DFT results

K2NaGaH6 (Fm-3m) was studied in PET-OMAD-S (machine-learned potential), where its unit-cell volume (40 atoms) equals 518.4 Å³ and its volume per atom equals 12.96 Å³.